DFT results

laitakarite (Bi4Se3) (space group R-3m), N-on-Se substitution (N_Se) (3-fold site), 1 in 12 by rev-vdW-DF2 → substitutional energy 2.70 eV